Q: What does HSE06+SOC give for valence-band holes in orthorhombic NH4LiBeF4 (space group Pna21) (remark: The holes are so heavy that they may hop rather than move in bands, which the calculation assumes)?
A: The peak relaxation-time-normalized power factor at 300 K is 5.4 ×10¹⁰ W/(m K² s), the peak relaxation-time-normalized power factor at 600 K is 5.1 ×10¹⁰ W/(m K² s) and the peak relaxation-time-normalized power factor at 900 K is 4.3 ×10¹⁰ W/(m K² s).

Task: estimate the HSE06+SOC result for electron transport in rhombohedral Cd2TeS (space group R3m).
Answer: peak relaxation-time-normalized power factor at 300 K 1.4 ×10¹⁰ W/(m K² s), peak relaxation-time-normalized power factor at 600 K 3.9 ×10¹⁰ W/(m K² s) and peak relaxation-time-normalized power factor at 900 K 7.2 ×10¹⁰ W/(m K² s)

Q: What does r2SCAN+SOC give for electrons in Ba3Ag2Te4 (space group C2/m)?
A: The peak relaxation-time-normalized power factor at 300 K is 5.4 ×10¹⁰ W/(m K² s), the peak relaxation-time-normalized power factor at 600 K is 13 ×10¹⁰ W/(m K² s) and the peak relaxation-time-normalized power factor at 900 K is 21 ×10¹⁰ W/(m K² s).

Q: What does HSE06+SOC give for valence-band holes in monoclinic indium selenide (InSe2) (space group C2/m)?
A: The peak relaxation-time-normalized power factor at 300 K is 11 ×10¹⁰ W/(m K² s), the peak relaxation-time-normalized power factor at 600 K is 26 ×10¹⁰ W/(m K² s) and the peak relaxation-time-normalized power factor at 900 K is 42 ×10¹⁰ W/(m K² s).

Q: What does HSE06+SOC give for electron transport in half-Heusler IrTiAs?
A: The maximum S²σ/τ at 300 K for abs(S) ≥ 100 μV/K is 21 ×10¹⁰ W/(m K² s).

Task: estimate the r2SCAN+SOC result for valence-band holes in rhombohedral magnesium molybdenum oxide (Mg3MoO6) (space group R-3) (remark: The holes are so heavy that they may hop rather than move in bands, which the calculation assumes).
Answer: peak relaxation-time-normalized power factor at 300 K 14 ×10¹⁰ W/(m K² s), peak relaxation-time-normalized power factor at 600 K 18 ×10¹⁰ W/(m K² s) and peak relaxation-time-normalized power factor at 900 K 20 ×10¹⁰ W/(m K² s)

Q: What does HSE06+SOC give for valence-band holes in triclinic C16H12Ag2N8 (space group P-1)?
A: The peak relaxation-time-normalized power factor at 300 K is 5.0 ×10¹⁰ W/(m K² s), the peak relaxation-time-normalized power factor at 600 K is 8.3 ×10¹⁰ W/(m K² s) and the peak relaxation-time-normalized power factor at 900 K is 8.7 ×10¹⁰ W/(m K² s).

Q: What does r2SCAN+SOC give for valence-band holes in monoclinic Tl4GeS4 (space group Cc)?
A: The peak relaxation-time-normalized power factor at 300 K is 11 ×10¹⁰ W/(m K² s), the peak relaxation-time-normalized power factor at 600 K is 16 ×10¹⁰ W/(m K² s) and the peak relaxation-time-normalized power factor at 900 K is 18 ×10¹⁰ W/(m K² s).

Task: estimate the HSE06+SOC result for electron transport in tetragonal niobium rhodium gallium antimonide (Nb2Rh2GaSb) (space group I-42d).
Answer: peak relaxation-time-normalized power factor at 300 K 7.4 ×10¹⁰ W/(m K² s), peak relaxation-time-normalized power factor at 600 K 19 ×10¹⁰ W/(m K² s) and peak relaxation-time-normalized power factor at 900 K 30 ×10¹⁰ W/(m K² s)

Task: estimate the r2SCAN+SOC result for valence-band holes in orthorhombic cesium lanthanum zinc telluride (CsLaZnTe3) (space group Cmcm).
Answer: peak relaxation-time-normalized power factor at 300 K 6.0 ×10¹⁰ W/(m K² s), peak relaxation-time-normalized power factor at 600 K 14 ×10¹⁰ W/(m K² s) and peak relaxation-time-normalized power factor at 900 K 20 ×10¹⁰ W/(m K² s)

Task: estimate the HSE06+SOC result for electron transport in hexagonal barium copper phosphide (BaCuP) (space group P63/mmc).
Answer: peak relaxation-time-normalized power factor at 300 K 6.7 ×10¹⁰ W/(m K² s), peak relaxation-time-normalized power factor at 600 K 18 ×10¹⁰ W/(m K² s) and peak relaxation-time-normalized power factor at 900 K 33 ×10¹⁰ W/(m K² s)

Q: What does r2SCAN+SOC give for electron transport in cubic ZnKF3?
A: The peak relaxation-time-normalized power factor at 300 K is 2.9 ×10¹⁰ W/(m K² s), the peak relaxation-time-normalized power factor at 600 K is 8.0 ×10¹⁰ W/(m K² s) and the peak relaxation-time-normalized power factor at 900 K is 14 ×10¹⁰ W/(m K² s).